Simulation summary

We ran r2SCAN on Rh2HfSn [Fm-3m] and found that its states at Fermi level with spin-orbit coupling is 0.74 per eV per atom.